Computed values

crystal; symmetry; functional; result
Cu2Ag3Sn; Cmmm; r2SCAN meta-GGA; "unit cell volume (Z = 2) 196.0 Å³; volume per atom 16.33 Å³"
DyAu3Ga2; P6/mmm; GGA-PBEsol; "conventional cell volume 115.0 Å³; number of atoms in the cell 6; volume per atom 19.17 Å³"
Ni2PtCuAl2; P-4m2; MACE-MPA-0 (machine-learned potential); "volume of the unit cell (6 atoms) 93.58 Å³; volume per atom 15.60 Å³"
NbNi6Sn; P4/mmm; r2SCAN meta-GGA; "unit cell volume (Z = 1) 98.45 Å³; volume per atom 12.31 Å³"
MoGeSi; I4mm; SevenNet-l3i5 (machine-learned potential); "cell volume 87.70 Å³; number of formula units Z 2"
Bi2O3; P-42_1c; r2SCAN+rVV10; volume of the unit cell (20 atoms) 334.4 Å³
Ni2Cr2Se5; P6_3/mmc; r2SCAN+rVV10; "volume of the conventional unit cell 327.8 Å³; number of formula units Z 2"
WTiMoS6; P3m1; HSE06+D3(BJ); "unit-cell volume 152.8 Å³; number of formula units Z 1"
Ta3Nb3C2P4; P-3m1; MACE-MPA-0 (machine-learned potential); "cell volume V 170.1 Å³; number of atoms in the cell 12"
B2S3; Cc; r2SCAN meta-GGA; "unit cell volume (Z = 4) 285.2 Å³; volume per atom 14.26 Å³"
HfZrGe2; Pmc2_1; r2SCAN meta-GGA; "unit cell volume 147.8 Å³; number of atoms in the cell 8"
MoFe4BSi; Cmc2_1; GGA-PBE; unit cell volume (Z = 8) 621.6 Å³
Sc8Li3Mg; Cm; r2SCAN+D3(BJ); "unit cell volume 538.6 Å³; number of formula units Z 2"
Sr2IrZn; Cm; HISS; "conventional cell volume 264.9 Å³; number of formula units Z 2; volume per atom 33.12 Å³"
Sc2O3; C2/m; PET-OMat-S (machine-learned potential); volume of the unit cell (Z = 4) 246.7 Å³
Nb3TiN4; P-6m2; PET-OMat-S (machine-learned potential); "unit-cell volume 86.51 Å³; number of atoms in the cell 8; volume per atom 10.81 Å³"
Ag2Sc2S3Se; C2; PET-MAD-S 1.6 (machine-learned potential); "unit cell volume 399.9 Å³; number of formula units Z 2"
NiSn; P6_3/mmc; DFT-LDA; cell volume V (Z = 2) 64.99 Å³
Sr2AgGa3; Pmm2; GGA-PBEsol; "unit cell volume 148.9 Å³; number of formula units Z 1; volume per atom 24.82 Å³"
Cu4Br3Cl; P-43m; r2SCAN meta-GGA; "unit cell volume 173.8 Å³; number of formula units Z 1"
LaPdGaAl; R3m; r2SCAN+SOC; "volume of the conventional unit cell (hexagonal axes) 261.1 Å³; number of atoms in the cell 12"
CsMgBeCl5; P1; r2SCAN meta-GGA; unit cell volume (Z = 1) 229.5 Å³
Zn26PdO27; I4/mmm; r2SCANh; "cell volume V 1051 Å³; number of formula units Z 2"
NbC2; P6/mmm; GGA-PBEsol; unit-cell volume (Z = 1) 26.08 Å³